Calculations on rhombohedral Ac₃LaCs₄Te₈ (space group R3̄m) with r²SCAN+rVV10 yield an E_above_hull of 2 meV atom⁻¹, a cohesive energy per atom of 4.20 eV per atom, a mass per unit volume of 5.48 g/cc and a formation energy per atom including spin-orbit coupling of -1.767 eV per atom.
With r²SCAN+rVV10, we obtain for monoclinic Tc₂AuTlO₈ (space group C2/m) an E_above_hull of 75 meV atom⁻¹, a cohesive energy per atom of 4.71 eV per atom, a mass per unit volume of 6.35 g/cc and a formation energy per atom including spin-orbit coupling of -1.168 eV per atom.
Calculations on monoclinic RuNiNaF₆ (space group C2/m) with r²SCAN+U yield an E_above_hull of 108 meV atom⁻¹ and a mass per unit volume of 3.49 g/cc.
With r²SCAN+U, we obtain for triclinic Sn₂Ti₃Ni₃Li₄O₁₆ (space group P1) an E_above_hull of 32 meV atom⁻¹, a mass per unit volume of 4.85 g/cc and a formation energy per atom including spin-orbit coupling of -2.243 eV per atom.
With r²SCAN+rVV10, we obtain for Na3SmDy2Se6 (space group C2/m) (remark: 4f levels left out) an E_above_hull of 1 meV atom⁻¹ and a mass per unit volume of 5.55 g/cc.
Calculations on rhombohedral MoMnBa₂O₆ (space group R3̄m) with r²SCAN+U yield an E_above_hull of 52 meV atom⁻¹ and a mass per unit volume of 6.06 g/cc.
With r2SCAN, we obtain for rhombohedral InScTl₂F₆ (space group R3̄) an E_above_hull of 53 meV atom⁻¹, a cohesive energy per atom of 4.41 eV per atom, a mass per unit volume of 6.12 g/cc and a formation energy per atom including spin-orbit coupling of -2.782 eV per atom.
With r2SCAN, we obtain for K3ErSb2O6 (space group P-3m1) (remark: 4f levels left out) an E_above_hull of 0.0 meV atom⁻¹, a mass per unit volume of 4.68 g/cc and a formation energy per atom including spin-orbit coupling of -2.191 eV per atom.
Calculations on triclinic LaNpO₆H₂ (space group P1̄) with r2SCAN yield an E_above_hull of 50 meV atom⁻¹, a cohesive energy per atom of 5.45 eV per atom, a mass per unit volume of 5.92 g/cc and a formation energy per atom including spin-orbit coupling of -2.486 eV per atom.
Calculations on K3MgBr5 (space group I4/mcm) with r²SCAN+rVV10 yield an E_above_hull of 33 meV atom⁻¹, a cohesive energy per atom of 3.20 eV per atom and a mass per unit volume of 3.15 g/cc.
With r2SCAN, we obtain for triclinic Ba₇FeB₆O₁₈ (space group P1̄) an E_above_hull of 15 meV atom⁻¹, a cohesive energy per atom of 6.20 eV per atom and a mass per unit volume of 4.85 g/cc.
With r²SCAN+U, we obtain for triclinic CrKRbO₃ (space group P1̄) an E_above_hull of 19 meV atom⁻¹ and a mass per unit volume of 3.84 g/cc.
With r²SCAN+rVV10, we obtain for rhombohedral TlLi₂RbBr₆ (space group R3) an E_above_hull of 54 meV atom⁻¹, a cohesive energy per atom of 2.82 eV per atom, a mass per unit volume of 4.48 g/cc and a formation energy per atom including spin-orbit coupling of -1.281 eV per atom.
With r2SCAN, we obtain for monoclinic Cu₂K₆O₅ (space group C2/m) an E_above_hull of 52 meV atom⁻¹, a cohesive energy per atom of 3.25 eV per atom and a mass per unit volume of 2.94 g/cc.
With r²SCAN+U+rVV10, we obtain for trigonal Mg₄NiO₆H₂ (space group P3̄m1) an E_above_hull of 24 meV atom⁻¹ and a mass per unit volume of 3.73 g/cc.
Calculations on orthorhombic ScCuCaSe₃ (space group Cmcm) with r2SCAN yield an E_above_hull of 8 meV atom⁻¹, a cohesive energy per atom of 4.57 eV per atom and a mass per unit volume of 4.95 g/cc.
With r²SCAN+rVV10, we obtain for monoclinic TlRbGeSe₃ (space group C2/m) an E_above_hull of 0.0 meV atom⁻¹, a cohesive energy per atom of 3.30 eV per atom, a mass per unit volume of 5.32 g/cc and a formation energy per atom including spin-orbit coupling of -0.717 eV per atom.
With r²SCAN+rVV10, we obtain for monoclinic SnPTe₃ (space group Pc) an E_above_hull of 75 meV atom⁻¹, a cohesive energy per atom of 2.95 eV per atom, a mass per unit volume of 5.62 g/cc and a formation energy per atom including spin-orbit coupling of -0.037 eV per atom. Experiment gives SnPTe3 (phase not stated) a density of 6.18 g/cm³.
With r²SCAN+rVV10, we obtain for monoclinic SCl₇I (space group P2₁/c) an E_above_hull of 0.0 meV atom⁻¹, a cohesive energy per atom of 1.89 eV per atom, a mass per unit volume of 2.74 g/cc and a formation energy per atom including spin-orbit coupling of -0.371 eV per atom.
With r²SCAN+rVV10, we obtain for orthorhombic EuK₂Br₄ (space group Pbam) an E_above_hull of 16 meV atom⁻¹, a cohesive energy per atom of 3.58 eV per atom and a mass per unit volume of 3.72 g/cc.
Calculations on tetragonal ytterbium orthoarsenate (YbAsO₄) (space group I4₁/amd) with r2SCAN yield an E_above_hull of 0.0 meV atom⁻¹, a cohesive energy per atom of 5.11 eV per atom, a mass per unit volume of 6.80 g/cc and a formation energy per atom including spin-orbit coupling of -2.421 eV per atom.
With r2SCAN, we obtain for rhombohedral HgPbF₆ (space group R3̄) an E_above_hull of 0.0 meV atom⁻¹, a cohesive energy per atom of 2.97 eV per atom, a mass per unit volume of 6.77 g/cc and a formation energy per atom including spin-orbit coupling of -1.857 eV per atom.
Calculations on RaMgF4 (space group Cmc21) with r2SCAN yield an E_above_hull of 7 meV atom⁻¹, a cohesive energy per atom of 5.08 eV per atom, a mass per unit volume of 6.07 g/cc and a formation energy per atom including spin-orbit coupling of -3.966 eV per atom.
With r²SCAN+rVV10, we obtain for rhombohedral lutetium oxide bromide (LuOBr) (space group R3̄m) an E_above_hull of 0.0 meV atom⁻¹, a cohesive energy per atom of 6.17 eV per atom and a mass per unit volume of 7.63 g/cc.
Calculations on Cs4AgAuAs2 (space group C2/m) with r²SCAN+rVV10 yield an E_above_hull of 0.0 meV atom⁻¹, a cohesive energy per atom of 2.59 eV per atom, a mass per unit volume of 5.80 g/cc and a formation energy per atom including spin-orbit coupling of -0.559 eV per atom.
Calculations on rhombohedral Ta₄Ti₂Ba₇O₂₁ (space group R3̄m) with r2SCAN yield an E_above_hull of 2 meV atom⁻¹, a cohesive energy per atom of 6.73 eV per atom, a mass per unit volume of 7.37 g/cc and a formation energy per atom including spin-orbit coupling of -3.339 eV per atom.
With r2SCAN, we obtain for monoclinic HgAg₂Tl₂F₆ (space group C2/m) an E_above_hull of 56 meV atom⁻¹, a cohesive energy per atom of 2.95 eV per atom, a mass per unit volume of 8.10 g/cc and a formation energy per atom including spin-orbit coupling of -1.489 eV per atom.
With r²SCAN+U, we obtain for tetragonal Sr₂CuO₅C (space group I4/m) an E_above_hull of 19 meV atom⁻¹ and a mass per unit volume of 4.80 g/cc.
Calculations on Mg14ZnCrO16 (space group Pmmm) with r²SCAN+U yield an E_above_hull of 54 meV atom⁻¹ and a mass per unit volume of 3.93 g/cc.
Calculations on triclinic Nb₂YO₅N (space group P1) with r2SCAN yield an E_above_hull of 73 meV atom⁻¹, a cohesive energy per atom of 6.90 eV per atom and a mass per unit volume of 5.53 g/cc.
Calculations on Rb2TaCl6 (space group I4/mmm) with r²SCAN+rVV10 yield an E_above_hull of 0.0 meV atom⁻¹, a cohesive energy per atom of 3.98 eV per atom, a mass per unit volume of 3.80 g/cc and a formation energy per atom including spin-orbit coupling of -1.996 eV per atom. Experimentally, Rb2TaCl6 (phase not stated) has a formation enthalpy of -1669 kJ/mol (single crystal, 298 K).
With r²SCAN+rVV10, we obtain for C12H14CuF3O2 (space group P-1) an E_above_hull of 259 meV atom⁻¹, a cohesive energy per atom of 4.65 eV per atom and a mass per unit volume of 1.71 g/cc.